At the r2SCAN meta-GGA level, Pt₄Ru in R3̄m shows an energy above the ground-state hull of 20 meV atom⁻¹, a cohesive energy of 5.80 eV atom⁻¹, a Fermi-level density of states of 1.38 per eV per atom, a band value of the electronic specific heat coefficient of 16.25 mJ/(mol K²), a mass density of 19.6 g cm⁻³ and a DFT+SOC formation energy of 0.009 eV atom⁻¹.